Calculated properties

We ran r2SCAN meta-GGA on MgTl2Bi (space group P4/mmm) and found that its conventional cell volume (4 atoms) is 114.8 Å³. We ran GGA-PBEsol on Ta3TiV4Si4 (space group I4mm) and found that its conventional cell volume (24 atoms) is 343.9 Å³ and its volume per atom is 14.33 Å³. We ran rev-vdW-DF2 on CoBr2 (space group C2/m) and found that its conventional cell volume (6 atoms) is 140.4 Å³. When Ta3Au2 (space group I4/mmm) is calculated with SevenNet-l3i5 (machine-learned potential), the conventional cell volume is 180.4 Å³ and the number of formula units Z is 2. When ZnTiSb2O6 (space group R-3m) is calculated with r2SCAN+rVV10, the conventional cell volume (hexagonal axes) is 400.2 Å³ and the number of formula units Z is 3. We ran r2SCAN meta-GGA on InSc (space group P4/mmm) and found that its conventional cell volume (Z = 1) is 44.69 Å³. We ran GGA-PBE on Ba2ZrHfO6 (space group P4/mmm) and found that its conventional cell volume (10 atoms) is 149.3 Å³. When Cu3SBr (space group Fmm2) is calculated with r2SCAN meta-GGA, the conventional cell volume is 676.0 Å³ and the number of atoms in the cell is 40. When Mg2AsH (space group P4/mmm) is calculated with PET-OMAD-S (machine-learned potential), the conventional cell volume (Z = 1) is 64.11 Å³. We ran r2SCAN meta-GGA on SrMgScPt2 (space group F222) and found that its conventional cell volume is 447.5 Å³ and its number of atoms in the cell is 20. We ran r2SCAN meta-GGA on Mg2MnPI3 (space group Pmm2) and found that its conventional cell volume (Z = 2) is 467.6 Å³. We ran HSE06 hybrid DFT on Rb2PtC2 (space group P-3m1) and found that its conventional cell volume is 133.2 Å³, its number of atoms in the cell is 5 and its volume per atom is 26.64 Å³. We ran r2SCAN meta-GGA on BaCr5Fe3 (space group P-3m1) and found that its conventional cell volume is 320.0 Å³ and its number of atoms in the cell is 18. When Ga3B5N7P (space group P3m1) is calculated with SevenNet-0 (machine-learned potential), the conventional cell volume is 138.5 Å³ and the number of atoms in the cell is 16. When LiMgBO3 (lithium magnesium borate) (space group P63/m) is calculated with r2SCAN meta-GGA, the conventional cell volume (Z = 2) is 110.2 Å³. We ran SevenNet-0 (machine-learned potential) on TiNb5W2Co4 (space group I4/mmm) and found that its conventional cell volume (Z = 2) is 367.1 Å³. We ran GGA-PBEsol on Bi2ScAlO6 (space group R3) and found that its conventional cell volume (hexagonal axes, 30 atoms) is 365.8 Å³. When Pb4SSeTe2 (space group Pm) is calculated with r2SCAN meta-GGA, the conventional cell volume is 268.4 Å³ and the number of formula units Z is 1. We ran r2SCAN+D3(BJ) on Sr3GeO5 (space group P-43m) and found that its conventional cell volume (Z = 1) is 148.4 Å³ and its volume per atom is 16.49 Å³. When AgTl3P2Se2 (space group P-4m2) is calculated with vdW-DF3-opt1, the conventional cell volume is 226.3 Å³ and the number of atoms in the cell is 8. We ran GGA-PBEsol on Ti2Ru3Ga (space group P4/mmm) and found that its conventional cell volume (6 atoms) is 83.19 Å³. We ran WC on CaMg2Tl4Al2 (space group C2/m) and found that its conventional cell volume (Z = 2) is 432.9 Å³. When ScPtBi (space group P4/nmm) is calculated with r2SCAN meta-GGA, the conventional cell volume (6 atoms) is 139.1 Å³ and the volume per atom is 23.19 Å³. When Au5Al3 (space group P4/mmm) is calculated with GGA-PBEsol, the conventional cell volume (8 atoms) is 129.4 Å³. When SrLaNiO4 (space group I4mm) is calculated with GGA-PBE, the conventional cell volume (14 atoms) is 184.0 Å³. We ran vdW-DF3-opt2 on BiO(IO3) (bismuth oxyiodate) (space group Pca21) and found that its conventional cell volume (Z = 4) is 355.7 Å³. We ran r2SCAN+rVV10 on Rb4U3PuS12 (space group Im-3m) and found that its conventional cell volume (Z = 2) is 1116 Å³. We ran PET-OMAD-S (machine-learned potential) on YScAl2N4 (space group Pmm2) and found that its conventional cell volume is 85.10 Å³ and its number of formula units Z is 1. When KNaTe (space group Pnma) is calculated with MACE-MPA-0 (machine-learned potential), the conventional cell volume is 411.4 Å³ and the number of formula units Z is 4. When Mg3Ca (space group Pm-3m) is calculated with HSEsol, the conventional cell volume is 107.6 Å³ and the number of atoms in the cell is 4. When V3PdN (space group Pm-3m) is calculated with MACE-MPA-0 (machine-learned potential), the conventional cell volume (5 atoms) is 60.93 Å³ and the volume per atom is 12.19 Å³. When GaGeSiO6 (space group P2) is calculated with MACE-MPA-0 (machine-learned potential), the conventional cell volume is 149.9 Å³ and the number of formula units Z is 1.